Computed values

| compound | symmetry | theory | result |
|---|---|---|---|
| orthorhombic KNa₂IrN₂ | No. 58 | DFT (r2SCAN) | volume of the conventional unit cell (12 atoms) 234.2 Å³ |
| NiS | Fm-3m | HISS | volume of the conventional unit cell 101.8 Å³; number of formula units Z 4 |